Y5Ni3 in P63/mcm | r²SCAN | nearest neighbours (Y–Ni): 2.86 Å
Mn1 Ru2 Ta3 in Cmmm, orthorhombic | r²SCAN | nearest neighbours (Ta–Mn): 2.63 Å | nearest neighbours (Ta–Ru): 2.68 Å
S2 Sb1 Te3 Y6 in C2/m, monoclinic | r2SCAN+rVV10 | nearest neighbours (Y–S): 2.77 Å | nearest neighbours (Y–Sb): 2.96 Å | nearest neighbours (Y–Te): 3.03 Å
BaAgSe2 in P4/nmm | r2SCAN+rVV10 | nearest neighbours (Ag–Se): 2.77 Å | nearest neighbours (Se–Se): 3.08 Å | nearest neighbours (Ba–Se): 3.25 Å
Al8 Hf3 W1 in R3m, rhombohedral | r²SCAN | nearest neighbours (Al–Al): 2.58 Å | nearest neighbours (Hf–Al): 2.97 Å | nearest neighbours (W–Al): 3.02 Å
Tl8SnO6 in R-3 | r2SCAN+rVV10 | nearest neighbours (Sn–O): 2.10 Å | nearest neighbours (Tl–O): 2.33 Å
Ca8Fe5Al3O20 in P1 | r2SCAN+U | nearest neighbours (Fe–O): 1.85 Å | nearest neighbours (Al–O): 1.86 Å | nearest neighbours (Ca–O): 2.32 Å
ytterbium dibromide (YbBr$_{2}$) in Pbca, orthorhombic | r2SCAN+rVV10 | nearest neighbours (Yb–Br): 2.89 Å
Sr3Al5 in P63/mmc | r²SCAN | nearest neighbours (Al–Al): 2.72 Å | nearest neighbours (Sr–Al): 3.34 Å
Ag1 Ni1 Pd1 in P4/nmm, tetragonal | r²SCAN | nearest neighbours (Ni–Ni): 2.39 Å | nearest neighbours (Ni–Pd): 2.59 Å | nearest neighbours (Ag–Ag): 2.80 Å
P3 Pd2 Sr1 in P2$_{1}$/c, monoclinic | r²SCAN | nearest neighbours (P–P): 2.21 Å | nearest neighbours (Pd–P): 2.30 Å | nearest neighbours (Sr–P): 3.00 Å
Ca1 Mg2 Ru1 in Cmcm, orthorhombic | r²SCAN | nearest neighbours (Mg–Ru): 2.72 Å | nearest neighbours (Ca–Ru): 2.98 Å
Co1 Cu1 Pt6 in P4/mmm, tetragonal | r²SCAN | nearest neighbours (Co–Pt): 2.73 Å | nearest neighbours (Pt–Cu): 2.73 Å | nearest neighbours (Pt–Pt): 2.73 Å
TlAg2RhBr6 in R-3 | r2SCAN+rVV10 | nearest neighbours (Rh–Br): 2.49 Å | nearest neighbours (Ag–Br): 2.86 Å | nearest neighbours (Tl–Ag): 3.25 Å
Cl8 Ga2 Tl1 in C2/m, monoclinic | r2SCAN+rVV10 | nearest neighbours (Ga–Cl): 2.14 Å | nearest neighbours (Tl–Cl): 2.81 Å
I6 Mg1 Mn2 in C2/m, monoclinic | r2SCAN+U+rVV10 | nearest neighbours (Mg–I): 2.92 Å | nearest neighbours (Mn–I): 2.92 Å